DFT results

r²SCAN+rVV10 run on Au(001) on RuSi(110) finished: work of separation (WoS) = 2.63 J/m², work of adhesion (capped at twice the metal surface energy) = 2.63 J/m², separation between the metal and substrate slabs = 2.14 angstrom
r2SCAN meta-GGA run on Y3CrB7 (Cmcm, #63) finished: mean atoms-in-molecules (AIM) basin volume for Y = 13.7 Å^3, mean atoms-in-molecules (AIM) basin volume for Cr = 9.8 Å^3, mean atoms-in-molecules (AIM) basin volume for B = 11.0 Å^3